Calculations on Ti2NbO5 (No. 29) with r2SCAN+U yield a unit cell volume (Z = 4) of 351.7 Å³.
Calculations on TiTa2NiAl8 (No. 25) with DFT-PBEsol yield a volume of the unit cell (12 atoms) of 181.2 Å³.
With DFT-PBEsol, we obtain for In3Al2P5 (No. 44) a cell volume of 464.6 Å³ and a number of formula units Z of 2.
With HSE03+SOC, we obtain for ScPdAuZn (No. 216) a volume of the conventional unit cell of 267.8 Å³ and a number of atoms in the cell of 16.
Calculations on AcLaS4 (Cm) with PET-OMat-S (machine-learned potential) yield a volume of the unit cell of 326.6 Å³ and a number of atoms in the cell of 12.
With DFT-r2SCAN, we obtain for NbCu2Al (P4/mmm) a volume of the unit cell of 55.22 Å³, a number of atoms in the cell of 4 and a volume per atom of 13.81 Å³.
Calculations on NbNiCu2 (No. 99) with r2SCAN+rVV10 yield a volume of the conventional unit cell of 50.68 Å³, a number of formula units Z of 1 and a volume per atom of 12.67 Å³.
Calculations on Zr4Nb2C5As (No. 194) with DFT-r2SCAN yield a unit-cell volume of 323.3 Å³ and a number of formula units Z of 2.
With r2SCAN+D4, we obtain for UO2(OH)2·H2O (No. 30) a unit cell volume (20 atoms) of 228.6 Å³.
Calculations on WRh2 (No. 11) with DFT-r2SCAN yield a unit cell volume of 170.9 Å³, a number of formula units Z of 4 and a volume per atom of 14.24 Å³.
With DFT-HSE06, we obtain for TaPd (No. 129) a volume of the conventional unit cell (4 atoms) of 65.41 Å³.
With DFT-PBEsol, we obtain for NbVN2 (No. 44) a volume of the conventional unit cell (Z = 2) of 76.61 Å³ and a volume per atom of 9.576 Å³.
Calculations on Sc3Ir2Cu (No. 123) with HISS yield a volume of the conventional unit cell (6 atoms) of 100.7 Å³.
With DFT-r2SCAN, we obtain for La2CdCuSi2 (No. 187) a unit cell volume of 140.3 Å³, a number of atoms in the cell of 6 and a volume per atom of 23.39 Å³.
Calculations on Mg2HgZn2Te5 (R3m) with r2SCAN+D4 yield a conventional cell volume (hexagonal axes) of 948.1 Å³ and a number of atoms in the cell of 30.
With DFT-PBEsol, we obtain for Nb4CrMn3 (No. 123) a volume of the unit cell of 111.8 Å³ and a number of formula units Z of 1.
With DFT-PBEsol, we obtain for Cu6TeSe6 (No. 166) a cell volume (hexagonal axes, Z = 3) of 797.7 Å³ and a volume per atom of 20.45 Å³.
Calculations on Ca2SeH2 (I4/mmm) with BEEF-vdW yield a volume of the unit cell of 175.0 Å³ and a number of atoms in the cell of 10.
Calculations on Ba2CuO2Cl (No. 166) with r2SCANh yield a unit cell volume (hexagonal axes) of 448.9 Å³ and a number of atoms in the cell of 18.
Calculations on La31SnO32Se8S16 (No. 8) with DFT-r2SCAN yield a unit-cell volume (352 atoms) of 7216 Å³.
With DFT-r2SCAN, we obtain for Y3B2 (No. 187) a unit cell volume of 100.2 Å³ and a number of formula units Z of 1.
With mBEEF, we obtain for Pd3Sn7 (No. 229) a unit cell volume of 887.4 Å³ and a number of atoms in the cell of 40.
With DFT-PBEsol, we obtain for TbCuAs2 (No. 129) a cell volume (Z = 2) of 145.0 Å³.
With DFT-r2SCAN, we obtain for Rh5Ga2Al (No. 55) a volume of the conventional unit cell of 218.2 Å³ and a number of atoms in the cell of 16.
With DFT-HSE06, we obtain for CsBr3 (Pnma) a unit cell volume (16 atoms) of 682.0 Å³.
With r2SCAN+rVV10, we obtain for CsMgP (No. 129) a cell volume (Z = 2) of 170.5 Å³ and a volume per atom of 28.42 Å³.
With DFT-PBEsol, we obtain for ZnGeSb (No. 164) a volume of the unit cell of 155.9 Å³ and a number of formula units Z of 2.
With DFT-PBE, we obtain for PtNi2CuAl2 (No. 99) a unit-cell volume (6 atoms) of 76.23 Å³ and a volume per atom of 12.71 Å³.
With r2SCAN+rVV10, we obtain for MnNi (No. 123) a unit-cell volume (2 atoms) of 24.62 Å³.
With DFT-r2SCAN, we obtain for BaSrZrSnO6 (No. 131) a cell volume V of 282.5 Å³ and a number of atoms in the cell of 20.
With DFT-r2SCAN, we obtain for Sc2InAlGa2N6 (No. 6) a unit-cell volume (Z = 1) of 125.1 Å³.
With PET-OMAD-S (machine-learned potential), we obtain for Al2B2N3P (No. 38) a conventional cell volume (16 atoms) of 158.4 Å³.